Simulation summary

formula; symmetry; system; theory; remark; result; experiment
1T-SnSe2; P-3m1, no. 164; P = 4 GPa; LDA (VWN); doubtful: the gap is so narrow that the bands may be crossed or inverted; calculated VBM–CBM gap 0.11 eV; SnSe2 (CdI2 type, P-3m1) at ambient pressure: band gap = 0.97 eV (single crystal, 300 K, indirect, forbidden transitions, optical absorption edge)
L12 Pd3Sn; -; substitutional Al on the Pd site, 1 out of 24; HSE06; -; calculated occupied-unoccupied gap 0.000 eV; -
BaAuBi; P63/mmc; -; r2SCAN+rVV10; -; "Pugh's ductility index (B/G) 1.80; longitudinal sound velocity vL 2.95 km/s; shear wave velocity 1.67 km/s; mean acoustic wave velocity 1.86 km/s; Debye temperature 174 K; minimum lattice thermal conductivity κ_min 0.35 W m⁻¹ K⁻¹"; -
NpHBr5; C2/c; -; r2SCAN+rVV10; -; "energy per unit area required to peel a layer from the bulk 11.1 meV/Å²; per-atom exfoliation energy 52 meV atom⁻¹; monolayer IP 6.94 eV; monolayer electron affinity 5.65 eV"; -
Ti3Ru2Ir3Si2O20; Cmm2, no. 35; -; r2SCAN+U; -; "shear modulus 125 GPa; Young's modulus 326 GPa"; -
spinel MnRh2O4; -; -; r2SCAN+U; -; "EFG tensor eigenvalue Vzz for Mn 0.00 ×10²¹ V/m²; EFG tensor eigenvalue Vzz for Rh -2.21 ×10²¹ V/m²; EFG asymmetry parameter η at the Rh site 0.00; EFG tensor eigenvalue Vzz for O -1.42 ×10²¹ V/m²; EFG asymmetry parameter η at the O site 0.00; modulus of the oxygen nuclear quadrupole coupling e²Qq/h 0.880 MHz"; -
Pd2Zn3; R-3m; -; r2SCAN; -; "imaginary part of the dielectric constant due to interband transitions at 3 eV 7.1; imaginary part of the dielectric constant due to interband transitions at 5 eV 7.3"; -
PrInO3 perovskite; -; vacancy on the O sublattice, 8d site (0.2, 0.56, 0.69); DD-RSH-CAM; "further charges may be stable; 4f levels left out"; "(+2/+1) thermodynamic transition level above the valence band edge 3.41 eV; (+2/+1) thermodynamic transition level below the conduction band edge 1.83 eV; (+1/0) thermodynamic transition level above the valence band edge 3.45 eV; (+1/0) thermodynamic transition level below the conduction band edge 1.79 eV"; -
BaSrMgSi2O7; P21; La on Sr's site; r2SCAN with HSE06 band edges; further charges may be stable; "number of unpaired spins in charge state +1 0.00; number of unpaired spins in charge state 0 1"; -
Mn4Co3Rh; I4/mmm, no. 139; -; r2SCAN; -; "stiffness matrix element C11 349 GPa; stiffness matrix element C12 89.8 GPa; stiffness matrix element C13 147 GPa; stiffness matrix element C33 290 GPa; stiffness matrix element C44 128 GPa; stiffness matrix element C66 74.5 GPa"; -
melt-quenched amorphous Ge–Te–Se (28 at.% Ge, 23 at.% Te and 49 at.% Se); -; -; r2SCAN+rVV10; a learned potential made the glass; "average Born effective charge of Ge 2.42 e; average Born effective charge of Se -1.35 e; average Born effective charge of Te -0.07 e"; -
ScHfWO6; P42nm, no. 102; -; HSE06; -; max. abs. magnetic moment per W atom (within atomic spheres) 0.43 μ_B; -
KCa4(BO3)3; Ama2, no. 40; H interstitial, defect formation energy minimized over growth conditions; r2SCAN with HSE06 band edges; -; defect formation enthalpy with the Fermi energy at midgap 1.35 eV; -
Np2OF8; Immm, no. 71; -; r2SCAN+rVV10; -; "hull distance 127 meV atom⁻¹; cohesive energy of the solid 5.31 eV per atom; crystal density 5.59 g cm⁻³; formation energy E_f calculated with spin–orbit coupling (SOC) -3.542 eV per atom"; -
SrCrF4; I4/mcm, no. 140; calculated at 300 K; r2SCAN+U; -; "cubic-to-harmonic force ratio in percent at classical thermal displacements 22; four-phonon share of heat-carrying phonon scattering in per cent 14; wave-like tunneling share of κL in percent 8"; -
In2S2Te; I41md, no. 109; -; r2SCAN; -; "minimum optical phonon frequency ω_min at the Γ point (imaginary modes negative) 35.14 1/cm; average lattice thermal conductivity at 300 K 1.865 W m⁻¹ K⁻¹; 300 K lattice thermal conductivity (LTC) transverse to the c axis 1.838 W m⁻¹ K⁻¹; κL,c(300 K) 1.919 W m⁻¹ K⁻¹; directionally averaged lattice thermal conductivity at 300 K without isotope scattering 1.875 W m⁻¹ K⁻¹"; -